- Y-Mn-Fe-Al compound YMn2Fe2Al8 (#69): r²SCAN formation energy -0.37 eV/atom
- Na2PbF6 (P42/mnm): r²SCAN field gradient Vzz (Na) 0.48 ×10²¹ V/m², field gradient's asymmetry (Na) 0.73, quadrupole coupling size (Na) 1.20 MHz, highest NQR line (Na) 0.650 MHz, field gradient Vzz (Pb) -8.85 ×10²¹ V/m², field gradient's asymmetry (Pb) 0.98
- neodymium nickel aluminum sulfide (Nd3NiAlS7) (#173), at T = 300 K: r²SCAN frequency below which heat is carried in 100 nm grains (50%) 45 cm-1, frequency below which heat is carried in 100 nm grains (90%) 111 cm-1
- trirutile-type MgTa2O6: r²SCAN density 7.82 g/cm³, energy above competing phases -43 meV/atom, cohesive energy 6.96 eV/atom
- orthorhombic YF3, hole carriers: HSE06 + spin-orbit coupling (remark: The holes are so heavy that they may hop rather than move in bands, which the calculation assumes) Seebeck coefficient at 300 K (doping 1e+18 per cm³) 823 μV/K, Seebeck coefficient at 300 K (doping 1e+19 per cm³) 624 μV/K, Seebeck coefficient at 300 K (doping 1e+20 per cm³) 426 μV/K, Seebeck coefficient at 300 K (doping 1e+21 per cm³) 232 μV/K
- magnesium iron oxide (Mg10FeO11) (#2): r2SCAN+U hole mass (at 9° from b) 8.4 m_e, hole mass (at 17° from a) 17 m_e
- CoP2O6 (#15), at T = 600 K: r2SCAN+U lattice thermal conductivity within one 100 nm grain (a) 1.7 W/(m K), lattice thermal conductivity within one 100 nm grain (b) 1.6 W/(m K), lattice thermal conductivity within one 100 nm grain (c) 4.5 W/(m K)
- neodymium thorium boride (Nd7ThB48) (#221): r²SCAN formation energy -0.54 eV/atom
- barium tantalum fluoride (BaTaF7) (#205), fluorine interstitial: r2SCAN with HSE06 band edges zero phonon line (electron capture at charge 0) 5.53 eV, relaxation energy (electron capture at charge 0) 2.44 eV, mean phonon energy (electron capture at charge 0) 48 meV, classical barrier to nonradiative capture (electron capture at charge 0) 0.98 eV, emission peak if radiative (electron capture at charge 0) 3.09 eV, emission width at 300 K (electron capture at charge 0) 0.94 eV
- actinium aluminum vanadium oxide (Ac3Al2VO9) (#164): HSE06 calculated band gap 2.90 eV
- barium strontium gallium germanide (BaSrGa2Ge2) (#194): r²SCAN bulk modulus 48 GPa
- Sr2Rh5Si4 (Fmmm): r²SCAN interband ε2 (0.5 eV) 44, interband ε2 (0.75 eV) 27, interband ε2 (1 eV) 19, interband ε2 (1.25 eV) 20, interband ε2 (1.5 eV) 15, interband ε2 (2 eV) 11
- La2Rh3PdSn4 (P-4m2): r²SCAN resistivity times mean free path along worst axis 40.7 ×10⁻¹⁶ Ω m²
- cesium titanium chloride (Cs3TiCl7) (#127): r2SCAN+rVV10 distance to the next valence band 0.00 eV
- double perovskite Ba2NiMoO6 (Fm-3m), (110) surface, ending in 2 O over Ba2NiMoO2: r2SCAN+U filled surface states above valence top 0.60 eV, empty surface states below conduction bottom 0.10 eV, tensile surface stress averaged over directions 0.3 N/m
- CsSeCN (#62): r2SCAN and r2SCAN+rVV10 static dielectric constant 5.1
- indium selenide (In2Se) (#12): r2SCAN+rVV10 bulk modulus 35 GPa
- MnPt15Zn4 (P4/mmm): r²SCAN formation energy -0.40 eV/atom
- RbCo2SbBr8 (#148): r2SCAN+U+rVV10 hole mass (in the ab plane) 6.7 m_e, hole mass (along c) 6.8 m_e
- rubidium cadmium scandium chloride (RbCdScCl6) (#163): r2SCAN+rVV10 shifted to the HSE06 gap onset of direct absorption at 1 per μm 5.28 eV, calculated onset above band gap 0.00 eV, onset of direct absorption at 10 per μm 5.65 eV, direct absorption at 589 nm 0.00 per μm, efficiency of an ideal solar cell 0.5 μm thick by direct absorption 0.0 %
- Zr-Mn-Ni compound Zr5Mn4Ni (#123): r²SCAN states at the Fermi level 0.70 per eV per atom
- Sc3Pt4Si4 (Immm): r²SCAN plasma frequency 3.03 eV, rms Fermi velocity 4.28 ×10⁵ m/s, resistivity times mean free path 25.5 ×10⁻¹⁶ Ω m², lowest plasma frequency 2.20 eV, highest plasma frequency 3.63 eV, resistivity times mean free path along best axis 19.2 ×10⁻¹⁶ Ω m²
- Sc2SbO2 (#139), substitutional germanium impurity at the antimony site, on 1 of 5 sublattice sites: GGA-PBEsol density of states within about 0.4 eV of the Fermi level 0.158 states/eV per atom
- Mg3MoN4 (Pmn21): HSE06 calculated smallest direct gap 4.408 eV
- potassium zinc indium chloride (KZnInCl6) (#149): optPBE-vdW electron effective mass 0.66 m_e
- Ta-Mn-Ru compound Ta2MnRu3 (#123): WC formation energy -0.22 eV/atom
- MgAg12In3 (P4/mmm): r²SCAN plasma frequency 7.42 eV, rms Fermi velocity 11.6 ×10⁵ m/s, resistivity times mean free path 10.9 ×10⁻¹⁶ Ω m², lowest plasma frequency 7.05 eV, highest plasma frequency 7.59 eV, resistivity times mean free path along best axis 10.4 ×10⁻¹⁶ Ω m²
- vanadium tungsten silicide (V2WSi2) (#127), (100) slab, film 16.1 angstroms in thickness: N12 (remark: doubtful: it includes the strain energy of another functional's geometry) surface energy 2.87 J/m2
- Sr2Co0.5Ca0.5WO6 (P-1), random alloy: r2SCAN+U mean nearest neighbour distances (Co–O) 2.13 Å, mean nearest neighbour distances (Ca–O) 2.26 Å
- Sr2ZnSbP (Cmc21): r2SCAN+rVV10 and r2SCAN mean longitudinal polar phonon 24 meV
- Ag2CdGeTeSe3 (#8), vacancy on the tellurium sublattice, optimal growth conditions for forming the defect: r2SCAN+rVV10 with HSE06 band edges (remark: further charges may be stable) formation energy with Fermi level in mid gap 1.48 eV
- barium copper thorium selenide (Ba2Cu2ThSe5) (#12): r2SCAN+rVV10 and r2SCAN mean longitudinal polar phonon 20 meV